DFT results

1. TaNb3P4 (space group C2/m): DFT-PBE unit cell volume 262.5 Å³, number of formula units Z 2
2. Co$_{2}$Ni$_{2}$Cu$_{3}$ (space group Imm2, #44): MACE-MPA-0 (machine-learned potential) volume of the conventional unit cell (14 atoms) 159.1 Å³
3. Au$_{2}$HgSiSe$_{4}$ (space group I$\bar{4}$2m, #121): vdW-DF2 unit-cell volume (Z = 2) 470.1 Å³
4. HfIr2Cu (space group I4/mmm): DFT-PBEsol conventional cell volume 118.8 Å³, number of formula units Z 2
5. CaScCuSe$_{3}$ (space group P2$_{1}$/m, #11): hybrid DFT (HSE06) unit cell volume (12 atoms) 266.1 Å³
6. ThSi$_{2}$ (space group I4/mmm, #139): DFT-PBEsol conventional cell volume (Z = 2) 118.6 Å³
7. CoAlSi (space group F$\bar{4}$3m, #216): DFT-PBEsol unit cell volume (12 atoms) 161.7 Å³
8. W$_{8}$Al$_{3}$C (space group P422, #89): hybrid DFT (HSE06) unit cell volume (Z = 1) 171.2 Å³, volume per atom 14.27 Å³
9. cubic perovskite CsCaBr$_{3}$: DFT-PBE unit cell volume (5 atoms) 192.3 Å³, volume per atom 38.46 Å³
10. Pt$_{2}$AgAuGa$_{4}$ (space group Pm, #6): hybrid DFT (HSE06) conventional cell volume (8 atoms) 134.5 Å³, volume per atom 16.82 Å³
11. Li$_{2}$Pd (space group P6/mmm, #191): PET-OMat-S (machine-learned potential) volume of the unit cell 42.09 Å³, number of formula units Z 1
12. AlNiCu (space group P3m1, #156): SevenNet-0 (machine-learned potential) unit cell volume (3 atoms) 37.53 Å³
13. BaBi2O4 (space group C2/m): r2SCAN+rVV10 unit cell volume 527.2 Å³, number of atoms in the cell 28
14. TlBiS$_{2}$ (space group P6$_{3}$/mmc, #194): DFT (r2SCAN) cell volume 218.2 Å³, number of formula units Z 2, volume per atom 27.27 Å³
15. NiAs-type FeS: DFT (r2SCAN) cell volume V 60.00 Å³, number of formula units Z 2
16. C9H15NO7 (space group P21): r2SCAN+rVV10 unit cell volume (64 atoms) 535.0 Å³
17. RuRhIn$_{2}$ (space group Fm$\bar{3}$m, #225): DFT (r2SCAN) unit cell volume (16 atoms) 262.1 Å³, volume per atom 16.38 Å³
18. La$_{2}$Pd$_{5}$Pt$_{3}$Al$_{6}$ (space group Pm, #6): DFT (r2SCAN) unit-cell volume 283.2 Å³, number of formula units Z 1, volume per atom 17.70 Å³
19. SrCu$_{2}$CdSb$_{2}$ (space group P$\bar{3}$m1, #164): r2SCAN+SOC volume of the conventional unit cell (Z = 1) 137.0 Å³
20. Ir$_{6}$Zn$_{3}$ZrAl$_{2}$ (space group Immm, #71): r2SCAN+SOC conventional cell volume 340.1 Å³, number of atoms in the cell 24, volume per atom 14.17 Å³
21. Sr$_{2}$CuH$_{6}$ (space group Fm$\bar{3}$m, #225): DFT (r2SCAN) volume of the conventional unit cell 412.2 Å³, number of formula units Z 4
22. Ti$_{3}$Al$_{5}$ (space group Pmmm, #47): SevenNet-l3i5 (machine-learned potential) volume of the conventional unit cell (8 atoms) 128.3 Å³, volume per atom 16.03 Å³
23. LiCa2Nb3O10 (space group P21/c): hybrid DFT (HSE06) unit cell volume 826.9 Å³, number of formula units Z 4
24. NbWSi$_{4}$ (space group P2$_{1}$/m, #11): DFT-PBEsol unit cell volume (12 atoms) 166.6 Å³, volume per atom 13.89 Å³